formula & symmetry & theory & remark & result \\
\hline
Na3SH & Pm-3m & SCAN+rVV10 & - & unit cell volume (5 atoms) 83.15 Å³ \\
Ta$_3$NbW$_5$ & Imm2 & PBEsol & - & cell volume 295.4 Å³; number of atoms in the cell 18; volume per atom 16.41 Å³ \\
2H-SnS2 & P-3m1 & PBE & - & unit cell volume 82.92 Å³; number of formula units Z 1 \\
CsCl-type cesium bromide & - & PET-OMat-S+D3(BJ) (machine-learned potential) & - & unit cell volume 79.98 Å³; number of atoms in the cell 2; volume per atom 39.99 Å³ \\
Nb$_{10}$Si$_6$N & P$\bar{3}$1m & r2SCAN & - & cell volume V (17 atoms) 258.7 Å³; volume per atom 15.22 Å³ \\
hexagonal Laves phase CaMg$_2$ & - & MEAM (force field) & - & cell volume (Z = 4) 326.4 Å³ \\
MgSc$_2$Al & Fm$\bar{3}$m & PET-OMAD-S (machine-learned potential) & - & conventional cell volume (16 atoms) 324.7 Å³ \\
Cs$_2$NaIrCl$_6$ & Fm$\bar{3}$m & rev-vdW-DF2 & - & volume of the conventional unit cell (40 atoms) 1094 Å³; volume per atom 27.34 Å³ \\
Cd$_5$S$_4$Se & I4/m & PET-OMat-S (machine-learned potential) & - & unit-cell volume (20 atoms) 428.7 Å³ \\
Zr$_4$Ti$_4$Zn$_4$Ga$_3$Si & I222 & PBEsol & - & unit cell volume 522.9 Å³; number of formula units Z 2; volume per atom 16.34 Å³ \\
C$_4$H$_{14}$I$_2$CoN$_2$O$_6$ & P2$_1$/c & HSE06 & - & conventional cell volume (Z = 2) 783.2 Å³; volume per atom 13.50 Å³ \\
Ba$_6$PuO$_8$ & Fm$\bar{3}$m & r2SCAN+U & - & volume of the unit cell (Z = 4) 1296 Å³; volume per atom 21.60 Å³ \\
PbZnS$_2$ & P$\bar{6}$m2 & rev-vdW-DF2 & - & cell volume 221.9 Å³; number of formula units Z 2; volume per atom 27.74 Å³ \\
Al$_3$GaAs$_4$ & Pm$\bar{3}$m & PET-OMAD-S (machine-learned potential) & - & volume of the conventional unit cell (8 atoms) 145.4 Å³ \\
SrMnCuP2 & I-4m2 & PBEsol & not the ground state & volume of the conventional unit cell (10 atoms) 172.2 Å³ \\
Zn$_6$SSe$_5$ & Cm & PET-MAD-S 1.6 (machine-learned potential) & - & unit cell volume 533.8 Å³; number of formula units Z 2; volume per atom 22.24 Å³ \\
CaPbTeO$_6$ & P312 & HSE06 & - & volume of the unit cell (Z = 1) 126.4 Å³; volume per atom 14.05 Å³ \\
NbTi$_3$Si$_2$Ge$_2$ & Pmmm & BLYP & - & cell volume V 134.7 Å³; number of formula units Z 1 \\
NbSi$_2$C$_3$ & P3m1 & MACE-MPA-0 (machine-learned potential) & - & unit cell volume 71.11 Å³; number of formula units Z 1; volume per atom 11.85 Å³ \\
PdAl & R$\bar{3}$m & r2SCAN & - & cell volume (hexagonal axes) 85.28 Å³; number of formula units Z 3; volume per atom 14.21 Å³ \\
Zr$_6$ON$_6$ & R3m & r2SCAN & - & unit cell volume (hexagonal axes, 39 atoms) 471.5 Å³ \\
CuAlF$_4$ & Cmmm & PBEsol & - & unit cell volume 145.3 Å³; number of atoms in the cell 12 \\
CuAu-ordered copper indium sulfide & - & r2SCAN+SOC & - & volume of the unit cell (4 atoms) 84.83 Å³ \\
NbTa2MoB4 & Amm2 & r2SCAN & - & volume of the unit cell 176.4 Å³; number of formula units Z 2 \\